TeO3(0001) on top of ZnGeO3(0001)
functional: r²SCAN+rVV10 with HSE06 band edges
valence band offset of TeO3 with respect to ZnGeO3: 0.0371 eV
conduction band offset of TeO3 with respect to ZnGeO3: -1.28 eV

Ba2BiS6Ta (C2/m)
functional: HSE06 hybrid DFT
calculated Eg^dir: 1.69 eV
calculated band gap in the presence of spin-orbit coupling: 1.18 eV
calculated minimum vertical band gap in the presence of SOC: 1.40 eV

Al4Co2HfSc (Amm2), Co(2p) photoemission peak, reference: CoTe2, in space group 164
functional: r2SCAN meta-GGA
BE relative to EF: 777.86 eV
core-level shift: -0.20 eV
initial-state BE shift: -0.10 eV
final-state contribution to the CLS: -0.10 eV

VSe2/ML MoSe2
functional: r²SCAN+rVV10
work of separation without relaxation: 0.358 J/m2
equilibrium interlayer distance deq: 3.23 Å
contact work function: 5.22 eV
vacuum level shift on adding the 2D layer: -0.187 eV

CuPt-ordered In2AsP (R3m), holes
functional: HSE06 + SOC
S (300 K, doping 1e+18 cm⁻³): 389 uV/K
S (300 K, doping 1e+19 cm⁻³): 217 uV/K
S (300 K, doping 1e+20 cm⁻³): 102 uV/K
S (300 K, doping 1e+21 cm⁻³): 41 uV/K

AuCSbSc4 (Cmcm)
functional: r2SCAN meta-GGA
mean atoms-in-molecules (AIM) basin volume for Sc: 11.7 Å³
mean atoms-in-molecules (AIM) basin volume for Au: 38.3 Å³
mean atoms-in-molecules (AIM) basin volume for C: 16.3 Å³
mean atoms-in-molecules (AIM) basin volume for Sb: 39.6 Å³

Ta8Mn (I4/mmm)
functional: r2SCAN meta-GGA
DOS at EF with SOC: 1.11 per eV per atom
atomisation energy per atom including spin-orbit effects: 7.02 eV atom⁻¹

CdMg5S6 (C2/m), (131) surface plane
functional: r2SCAN meta-GGA
E_surf: 0.47 J/m2

Ga3In4N6Sb (R3m)
functional: r²SCAN+SOC
N(E) within ~0.4 eV of EF: 0.088 states/eV per atom

LaRu2Ga2 (I4/mmm)
functional: r2SCAN meta-GGA
width of the photon-energy range with hyperbolic dispersion: 0.00 eV
interband ε2 averaged over 800–2500 nm: 45

BiCaIn2 (I-4m2)
functional: r²SCAN+rVV10
ε1 at 633 nm: -21
imaginary dielectric function ε2(633 nm): 23

BaGeS4Si (P2_1/m), missing Si atom, under the most favorable growth conditions for the defect
functional: r²SCAN+rVV10 with HSE06 band edges
defect formation energy ΔHD,q (q = +2, EF = EV): 1.18 eV
defect formation energy ΔHD,q (q = +1, EF = EV): 1.75 eV
defect formation energy ΔHD,q (q = 0, EF = EV): 2.40 eV
defect formation energy ΔHD,q (q = -1, EF = EV): 4.33 eV
defect formation energy ΔHD,q (q = -2, EF = EV): 5.94 eV
defect formation energy ΔHD,q (q = -3, EF = EV): 8.73 eV